DFT results

Li hopping between interstitial positions in titanium(IV) oxide (TiO2) (anatase, 1+ charge state) was studied in RPA+ on HSE06's orbitals (remark: this method missed its lab check), where its three-dimensional diffusion barrier equals 0.59 eV. Within r2SCAN, diffusion of the Li_Zn-Vac_Zn complex in zinc telluride (ZnTe) (F-43m) (zinc-blende, 3- charge state) (remark: The guest and the vacancy have formal charges of one sign, so they may repel, and be kept together only by the definition) is found to have a three-dimensional migration energy of 1.20 eV and a highest TS energy among impurity hops of 0.43 eV. Within HSE06, Li migration by the interstitial mechanism in BN (hexagonal, charge +1) (remark: this method missed its lab check) is found to have a diffusion barrier in the (0 0 1) plane of 0.48 eV. Diffusion of the Ta_Hf-Vac_Hf complex in hafnium(IV) oxide (HfO2) (polar orthorhombic, 3- charge state) was studied in RPA+ on r2SCAN's orbitals (remark: this method missed its lab check), where its ΔE_m ([0 0 1] direction) equals 2.88 eV. N hopping between interstitial positions in gallium(III) antimonide (GaSb) (zinc-blende, neutral charge state, unpaired electrons: 1) was studied in HSE06 (remark: The search reached its limit of time before it had tried every likely hop, so a lower path is likelier than usual; The final single points moved r2SCAN's barrier by +0.23 eV, so it depends on the k-points, or on which electronic state a run finds), where its three-dimensional diffusion barrier equals 0.73 eV. Within HSE06, B hopping between interstitial positions in zirconium(IV) oxide (ZrO2) (tetragonal, 3+ charge state) (remark: With this defect the whole of the smaller supercell can distort from the tetragonal structure, and fall in r2SCAN by 0.2 eV; In earlier runs, with structures that HSE06 relaxed itself, its barrier was 1.13 eV, so r2SCAN's may not suit this or the later methods; this method missed its lab check) is found to have a diffusion barrier in the (0 0 1) plane of 1.24 eV. Within r2SCAN, P hopping between interstitial positions in germanium(IV) oxide (GeO2) (rutile, 5+ charge state) (remark: r2SCAN's barrier changed by +0.40 eV from the smaller supercell to the larger, so it may not be converged in the cell's size; this method missed its lab check) is found to have a ΔE_m ([0 0 1] direction) of 1.69 eV. Li hopping between interstitial positions in cadmium(II) telluride (CdTe) (zinc-blende, 1+ charge state) was studied in RPA+ on HSE06's orbitals (remark: this method missed its lab check), where its three-dimensional diffusion barrier equals 0.32 eV. Within r2SCAN, Te migration by the vacancy mechanism in GaAs (F-43m) (zinc-blende, on As's site, paired with a vacancy of As, charge -2) is found to have a three-dimensional migration energy of 3.23 eV and a highest TS energy among impurity hops of 3.09 eV. Within r2SCAN on a learned potential's paths, Ni migration by the interstitial mechanism in D019 ZrNi3 (P63/mmc) (path: the easiest) is found to have a migration energy of 0.34 eV. Zn migration by the interstitial mechanism in TaZn2 (P63/mmc) (path: the easiest) was studied in r2SCAN on a learned potential's paths, where its migration energy equals 0.14 eV. Diffusion of the Ni_Zn-Vac_Zn complex in zinc monoselenide (ZnSe) (F-43m) (zinc-blende, 2- charge state, unpaired electrons: 2) was studied in r2SCAN, where its three-dimensional migration energy equals 1.18 eV and its highest TS energy among impurity hops equals 0.90 eV.